Within r²SCAN, BaCaAu2P2 [P-3m1] is found to have a cell volume V of 138.7 Å³, a number of atoms in the cell of 6 and a volume per atom of 23.12 Å³.

TiNiCuLi [P4mm] was studied in MACE-MPA-0 (machine-learned potential) (remark: doubtful: it relaxed to a cell whose proportions differ from the given one's by over 8%), where its volume of the conventional unit cell (Z = 1) equals 56.15 Å³.

Within LDA, orthorhombic germanium tetrahydride [Cmcm, no. 63] is found to have a volume of the conventional unit cell (20 atoms) of 150.6 Å³ and a volume per atom of 7.529 Å³.

Within HSE06, orthorhombic NaTaB2O6 [Pmn2_1, no. 31] is found to have a conventional cell volume (20 atoms) of 273.2 Å³.

orthorhombic Ca2GaSbS5 [Pnma, no. 62] was studied in r2SCAN+rVV10, where its conventional cell volume (Z = 4) equals 837.0 Å³.

Within Stillinger-Weber (force field), orthorhombic Cd4HgTe5 [Imm2, no. 44] is found to have a unit-cell volume of 678.5 Å³, a number of formula units Z of 2 and a volume per atom of 33.92 Å³.

Within r²SCAN, orthorhombic Tl5TaO5 [Cmc2_1, no. 36] is found to have a cell volume (Z = 8) of 1788 Å³.

orthorhombic Sc4As3S [Cmmm, no. 65] was studied in r2SCAN+SOC, where its unit cell volume (16 atoms) equals 317.2 Å³.

Within r²SCAN, cubic ZrPdCuIn [P-43m, no. 215] is found to have a cell volume V of 273.7 Å³ and a number of atoms in the cell of 16.

rhombohedral Sb2TeS2 [R3m, no. 160] was studied in vdW-DF3-opt2, where its cell volume (hexagonal axes) equals 399.8 Å³, its number of formula units Z equals 3 and its volume per atom equals 26.65 Å³.

Within PBEsol, monoclinic Ta2IrAl5 [C2/m, no. 12] is found to have a unit cell volume (16 atoms) of 250.4 Å³.

tetragonal CdPbBi2 [P-4m2, no. 115] was studied in PBEsol, where its cell volume (Z = 1) equals 116.6 Å³.